* MgZrFe4 (F-43m): r2SCAN meta-GGA magnetic moment per formula unit 7.94 μB
* InSb2Te (R-3m): DFT (PBE) magnetic moment per formula unit 0.00 μB